{"compound": "NiPd2", "space_group": "Immm", "method": "r²SCAN", "magnetisation [T]": 0.45}
{"compound": "Al3Hf2Pd", "space_group": "P6_3/mmc", "method": "r²SCAN", "magnetisation [T]": 0.15, "spin polarisation at Fermi level [%]": -13}
{"compound": "C16H20Cl2NiO10", "space_group": "P-1", "method": "r2SCAN+rVV10", "magnetisation [T]": 0.049}
{"compound": "LaMgSi", "space_group": "P4/nmm", "method": "r²SCAN", "magnetisation [T]": 0.13, "spin polarisation at Fermi level [%]": 0.0}
{"compound": "Pt12Ti3V", "space_group": "P4/mmm", "method": "r²SCAN", "magnetisation [T]": 0.090, "spin polarisation at Fermi level [%]": 35}
{"compound": "AgNi2Pt3", "space_group": "P-3m1", "method": "r²SCAN", "magnetisation [T]": 0.36, "spin polarisation at Fermi level [%]": -41}
{"compound": "Ag3Cl8Pd", "space_group": "R-3m", "method": "r2SCAN+rVV10", "magnetisation [T]": 0.041, "spin polarisation at Fermi level [%]": -93}
{"compound": "As5GeSc8", "space_group": "I-4", "method": "r²SCAN", "magnetisation [T]": 0.20, "spin polarisation at Fermi level [%]": 45}
{"compound": "Ni7Rh", "space_group": "Fm-3m", "method": "r²SCAN", "magnetisation [T]": 0.82, "spin polarisation at Fermi level [%]": -74}
{"compound": "Cr8CuMn3Se16", "space_group": "R3m", "method": "r²SCAN", "magnetisation [T]": 0.75, "spin polarisation at Fermi level [%]": 100}
{"compound": "Ce4SbTe3", "space_group": "I4/mmm", "method": "r2SCAN+rVV10", "magnetisation [T]": 0.21, "spin polarisation at Fermi level [%]": 50}
{"compound": "BaO8P2Sc", "space_group": "P-3m1", "method": "r²SCAN", "magnetisation [T]": 0.065, "spin polarisation at Fermi level [%]": -98}
{"compound": "Cr2Li3MnSe6", "space_group": "C2/m", "method": "r²SCAN", "magnetisation [T]": 0.52, "spin polarisation at Fermi level [%]": 100}
{"compound": "Ga2PdSc6", "space_group": "Immm", "method": "r²SCAN", "magnetisation [T]": 0.028, "spin polarisation at Fermi level [%]": 8}
{"compound": "Ba2Ga2Sr3", "space_group": "C2/m", "method": "r²SCAN", "magnetisation [T]": 0.012, "spin polarisation at Fermi level [%]": -63}
{"compound": "La3EuZr4O14", "space_group": "R-3m", "method": "r²SCAN", "magnetisation [T]": 0.22}
{"compound": "C12H20N14Ni", "space_group": "P-1", "method": "r2SCAN+rVV10", "magnetisation [T]": 0.060}
{"compound": "B6CrTa2", "space_group": "P6/mmm", "method": "r²SCAN", "magnetisation [T]": 0.36, "spin polarisation at Fermi level [%]": -5}
{"compound": "NiBr3", "space_group": "R-3", "method": "r2SCAN+U+rVV10", "magnetisation [T]": 0.12, "spin polarisation at Fermi level [%]": 100}
{"compound": "AuBiCaEu", "space_group": "F-43m", "method": "r2SCAN+rVV10", "magnetisation [T]": 0.74, "spin polarisation at Fermi level [%]": 99}
{"compound": "EuNi(OH)2Cl2", "space_group": "P3m1", "method": "r2SCAN+U+rVV10", "magnetisation [T]": 0.50, "spin polarisation at Fermi level [%]": 100}
{"compound": "Br6CeMgNa", "space_group": "P-31c", "method": "r2SCAN+U", "magnetisation [T]": 0.040}
{"compound": "Mn5O24P6Sb", "space_group": "P1", "method": "r2SCAN+U", "magnetisation [T]": 0.16}
{"compound": "NiS4TiV", "space_group": "Imma", "method": "r²SCAN", "magnetisation [T]": 0.098, "spin polarisation at Fermi level [%]": 96}